Task: estimate the DFT-r2SCAN result for SnLa₅Si₂ [No. 140].
Answer: La 5d orbital occupancy per atom 2.2, occupied La 5d band center relative to the Fermi level -1.50 eV, La 4f orbital occupancy per atom 0.1, occupied La 4f band center relative to the Fermi level -1.24 eV, Sn 5s orbital occupancy per atom 1.3 and occupied Sn 5s band center relative to the Fermi level -7.11 eV

Task: estimate the DFT-r2SCAN result for Al₅Ga₄Zn [No. 47].
Answer: Zn 3d orbital occupancy per atom 9.9, occupied Zn 3d band center relative to the Fermi level -7.98 eV, Ga 4s orbital occupancy per atom 1.2, occupied Ga 4s band center relative to the Fermi level -5.67 eV, Ga 4p orbital occupancy per atom 2.0 and occupied Ga 4p band center relative to the Fermi level -4.58 eV

Task: estimate the DFT-r2SCAN result for AgAc₂P₂O [No. 12].
Answer: P 3p orbital occupancy per atom 3.7, P 3p-band center vs. VBM (occupied states) -2.54 eV, O 2p orbital occupancy per atom 4.6 and O 2p-band center vs. VBM (occupied states) -3.91 eV

Task: estimate the DFT-r2SCAN result for Zr5Sn3O [P63/mcm].
Answer: Zr 4d orbital occupancy per atom 3.0, occupied Zr 4d band center relative to the Fermi level -2.14 eV, Sn 5s orbital occupancy per atom 1.3, occupied Sn 5s band center relative to the Fermi level -8.14 eV, Sn 5p orbital occupancy per atom 3.0 and occupied Sn 5p band center relative to the Fermi level -2.92 eV

Q: What does DFT-r2SCAN give for Mg2BN2Cl [Pbca]?
A: The B 2p orbital occupancy per atom is 1.4, the B 2p-band center vs. VBM (occupied states) is -2.90 eV, the N 2p orbital occupancy per atom is 4.6, the N 2p-band center vs. VBM (occupied states) is -1.99 eV, the Cl 3p orbital occupancy per atom is 5.7 and the Cl 3p-band center vs. VBM (occupied states) is -2.60 eV.

Q: What does DFT-r2SCAN give for Zn₂AuAg₂ [No. 12]?
A: The Ag 4d orbital occupancy per atom is 9.9, the occupied Ag 4d band center relative to the Fermi level is -5.10 eV, the Au 5d orbital occupancy per atom is 9.8, the occupied Au 5d band center relative to the Fermi level is -4.92 eV, the Zn 3d orbital occupancy per atom is 10 and the occupied Zn 3d band center relative to the Fermi level is -7.80 eV.

Q: What does DFT-r2SCAN give for Ru₃BaGe₆ [No. 63]?
A: The Ge 4p orbital occupancy per atom is 2.6 and the occupied Ge 4p band center relative to the Fermi level is -3.15 eV.

Task: estimate the r2SCAN+rVV10 result for C₂H₃Cl₃GaN [No. 62].
Answer: Ga 4s orbital occupancy per atom 0.8, Ga 4s-band center vs. VBM (occupied states) -7.83 eV, Ga 4p orbital occupancy per atom 0.9, Ga 4p-band center vs. VBM (occupied states) -2.73 eV, C 2p orbital occupancy per atom 2.6 and C 2p-band center vs. VBM (occupied states) -4.43 eV

Task: estimate the r2SCAN+U result for Ba2MnSi2O7Cl [P4bm].
Answer: Ba 5p orbital occupancy per atom 5.9, Ba 5p-band center vs. VBM (occupied states) -10.27 eV, Mn 3d orbital occupancy per atom 4.9, Mn 3d-band center vs. VBM (occupied states) -3.10 eV, Si 3p orbital occupancy per atom 0.9 and Si 3p-band center vs. VBM (occupied states) -3.88 eV

Q: What does DFT-r2SCAN give for ZnSr₃Ge₃ [No. 12]?
A: The Zn 3d orbital occupancy per atom is 10, the occupied Zn 3d band center relative to the Fermi level is -7.82 eV, the Ge 4s orbital occupancy per atom is 1.6, the occupied Ge 4s band center relative to the Fermi level is -8.57 eV, the Ge 4p orbital occupancy per atom is 3.7 and the occupied Ge 4p band center relative to the Fermi level is -2.41 eV.

Q: What does DFT-r2SCAN give for In₆Au₃Ba₂ [No. 189]?
A: The Ba 5p orbital occupancy per atom is 6.0, the occupied Ba 5p band center relative to the Fermi level is -13.76 eV, the Au 5d orbital occupancy per atom is 9.7, the occupied Au 5d band center relative to the Fermi level is -4.67 eV, the In 5s orbital occupancy per atom is 1.3 and the occupied In 5s band center relative to the Fermi level is -5.24 eV.

Task: estimate the DFT-r2SCAN result for RhGaCuS₄ [No. 91].
Answer: Cu 3d orbital occupancy per atom 9.6, occupied Cu 3d band center relative to the Fermi level -2.26 eV, Ga 4s orbital occupancy per atom 1.0, occupied Ga 4s band center relative to the Fermi level -7.00 eV, Ga 4p orbital occupancy per atom 1.7 and Rh 4d orbital occupancy per atom 7.8